Simulation summary

Q: What does r²SCAN+rVV10 give for V2SeS3 in Pm?
A: The E_above_hull is 52 meV/atom, the atomisation energy per atom is 4.63 eV/atom, the total DOS at the Fermi energy is 0.24 per eV per atom, the unenhanced Sommerfeld coefficient γ is 3.36 mJ/(mol K²) and the crystal density is 4.19 g/cm3.

Q: What does DFT-r2SCAN give for SrAl2(P2O7)2 in P-1?
A: The vibrational entropy at 50 K is 17 J/(mol K), the vibrational entropy at 100 K is 65 J/(mol K), the vibrational entropy at 200 K is 183 J/(mol K), the vibrational entropy at 298 K is 294 J/(mol K), the vibrational entropy at 600 K is 565 J/(mol K) and the vibrational entropy at 1000 K is 804 J/(mol K).

Q: What does PBEsol+DMFT give for BaMgNi5P2 (barium magnesium nickel phosphide) in P4/mmm (+1% uniaxial strain along [110])?
A: The electronic specific heat coefficient is 19.287 mJ/(mol K²).

Q: What does PBEsol+DMFT give for NbMoSeTe3 in P3m1 (+1.5% biaxial strain in the (0001) plane)?
A: The electronic specific heat coefficient is 11.118 mJ/(mol K²).

Q: What does DFT-r2SCAN give for SrCaN2 (strontium calcium nitride) in C2/m?
A: The Cv (T = 50 K) is 16.0 J/(mol K), the Cv (T = 100 K) is 43.6 J/(mol K), the Cv (T = 200 K) is 74.0 J/(mol K), the Cv (T = 298 K) is 84.8 J/(mol K), the Cv (T = 600 K) is 94.4 J/(mol K) and the Cv (T = 1000 K) is 97.6 J/(mol K).

Q: What does r²SCAN+rVV10 give for Sn4Se3S in P2/c?
A: The E_above_hull is 58 meV/atom, the atomisation energy per atom is 3.56 eV/atom, the total DOS at the Fermi energy is 0.002 per eV per atom, the unenhanced Sommerfeld coefficient γ is 0.040 mJ/(mol K²), the crystal density is 5.88 g/cm3 and the formation energy per atom including spin-orbit coupling is -0.421 eV/atom.

Task: estimate the a learned potential, harmonic, at constant volume, without any electrons' part, on a structure that the potential relaxed and DFT didn't result for the Ba-Pr-Cu compound BaPr3Cu4 in R-3m (element: Ba).
Answer: harmonic heat capacity at 298 K by a learned potential 194.4 J/(mol K)

Task: estimate the DFT-r2SCAN result for Hf4GeC2S in P-6m2.
Answer: E_above_hull 20 meV/atom, atomisation energy per atom 7.12 eV/atom, total DOS at the Fermi energy 0.35 per eV per atom, unenhanced Sommerfeld coefficient γ 6.56 mJ/(mol K²), crystal density 11.38 g/cm3 and formation energy per atom including spin-orbit coupling -1.179 eV/atom

Task: estimate the a learned potential, harmonic, at constant volume, without any electrons' part, on a structure that the potential relaxed and DFT didn't result for the Er-Hf-Sn compound ErHf2Sn in Cmcm.
Answer: harmonic heat capacity at 298 K by a learned potential 97.2 J/(mol K)

Q: What does DFT-r2SCAN give for Y3GaO6 (yttrium gallium oxide) in Cmc21?
A: The vibrational entropy at 50 K is 9 J/(mol K), the vibrational entropy at 100 K is 43 J/(mol K), the vibrational entropy at 200 K is 124 J/(mol K), the vibrational entropy at 298 K is 195 J/(mol K), the vibrational entropy at 600 K is 347 J/(mol K) and the vibrational entropy at 1000 K is 469 J/(mol K).

Q: What does PET-MAD, harmonic, at constant volume, on a structure that the potential relaxed and DFT didn't give for Y2TaPdS6 (yttrium tantalum palladium sulfide) in P21/c?
A: The harmonic heat capacity at 298 K by a learned potential is 229 J/(mol K).

Task: estimate the DFT-r2SCAN result for the Mg-Au-Al compound MgAu4Al2 in P63/mmc.
Answer: E_above_hull 42 meV/atom, atomisation energy per atom 3.63 eV/atom, total DOS at the Fermi energy 0.20 per eV per atom, unenhanced Sommerfeld coefficient γ 3.29 mJ/(mol K²), crystal density 12.15 g/cm3 and formation energy per atom including spin-orbit coupling -0.421 eV/atom

Task: estimate the DFT-r2SCAN result for RbY3F10 (rubidium yttrium fluoride) in Fm-3m.
Answer: Cv (T = 50 K) 55 J/(mol K), Cv (T = 100 K) 151 J/(mol K), Cv (T = 200 K) 263 J/(mol K), Cv (T = 298 K) 304 J/(mol K), Cv (T = 600 K) 337 J/(mol K) and Cv (T = 1000 K) 344 J/(mol K)

Q: What does DFT-r2SCAN give for Ba3GaO4F in I4/mcm?
A: The vibrational entropy at 50 K is 33.3 J/(mol K), the vibrational entropy at 100 K is 95.4 J/(mol K), the vibrational entropy at 200 K is 198.0 J/(mol K), the vibrational entropy at 298 K is 271.8 J/(mol K), the vibrational entropy at 600 K is 416.7 J/(mol K) and the vibrational entropy at 1000 K is 528.3 J/(mol K).

Q: What does PBEsol+DMFT give for the Co-Rh-Zn compound Co4Rh5Zn in P4/mmm (+1% uniaxial strain along [100])?
A: The electronic specific heat coefficient is 99.05 mJ/(mol K²).

Task: estimate the DFT-r2SCAN result for the Yb-Cu-Sn compound Yb4Cu2Sn5 in Pmmn.
Answer: E_above_hull 0.0 meV/atom, atomisation energy per atom 3.52 eV/atom, total DOS at the Fermi energy 1.01 per eV per atom, unenhanced Sommerfeld coefficient γ 26.1 mJ/(mol K²), crystal density 8.76 g/cm3 and formation energy per atom including spin-orbit coupling -0.599 eV/atom

Q: What does DFT-r2SCAN give for Li4AgPu3S8 (lithium silver plutonium sulfide) in R-3m?
A: The E_above_hull is 26 meV/atom, the atomisation energy per atom is 4.24 eV/atom, the total DOS at the Fermi energy is 0.43 per eV per atom, the unenhanced Sommerfeld coefficient γ is 16.2 mJ/(mol K²), the crystal density is 5.73 g/cm3 and the formation energy per atom including spin-orbit coupling is -1.591 eV/atom.

Task: estimate the r²SCAN+rVV10 result for HgGeSe in C2/m.
Answer: E_above_hull 131 meV/atom, atomisation energy per atom 2.54 eV/atom, total DOS at the Fermi energy 0.11 per eV per atom, unenhanced Sommerfeld coefficient γ 0.75 mJ/(mol K²), crystal density 7.26 g/cm3 and formation energy per atom including spin-orbit coupling -0.027 eV/atom

Q: What does r²SCAN+rVV10 give for a-Si21.4B10.5Zr3.2O64.9 (remark: a learned potential made the glass)?
A: The vibrational entropy S_vib at 300 K is 1.77 k_B per atom and the vibrational zero-point energy is 108 meV/atom.

Task: estimate the r²SCAN+rVV10 result for WMo3Te2Se2S4 in P3m1.
Answer: vibrational entropy at 50 K 25 J/(mol K), vibrational entropy at 100 K 90 J/(mol K), vibrational entropy at 200 K 222 J/(mol K), vibrational entropy at 298 K 323 J/(mol K), vibrational entropy at 600 K 520 J/(mol K) and vibrational entropy at 1000 K 670 J/(mol K)

Q: What does DFT-r2SCAN give for LaZn2 in Imma?
A: The E_above_hull is 0.0 meV/atom, the atomisation energy per atom is 2.69 eV/atom, the total DOS at the Fermi energy is 0.87 per eV per atom, the unenhanced Sommerfeld coefficient γ is 6.15 mJ/(mol K²) and the crystal density is 6.75 g/cm3.

Q: What does PBEsol+DMFT give for NbAgCo3Ni in R3m (+0.75% biaxial strain in the (0001) plane)?
A: The electronic specific heat coefficient is 43.506 mJ/(mol K²).

Q: What does DFT-r2SCAN give for Ti3IrTe6 (titanium iridium telluride) in R-3?
A: The E_above_hull is 118 meV/atom, the atomisation energy per atom is 4.15 eV/atom, the total DOS at the Fermi energy is 0.53 per eV per atom, the unenhanced Sommerfeld coefficient γ is 12.5 mJ/(mol K²), the crystal density is 7.48 g/cm3 and the formation energy per atom including spin-orbit coupling is -0.657 eV/atom.

Q: What does DFT-r2SCAN give for KSbO3-type La3Ir3O11?
A: The Cv (T = 50 K) is 61 J/(mol K), the Cv (T = 100 K) is 143 J/(mol K), the Cv (T = 200 K) is 267 J/(mol K), the Cv (T = 298 K) is 333 J/(mol K), the Cv (T = 600 K) is 396 J/(mol K) and the Cv (T = 1000 K) is 413 J/(mol K).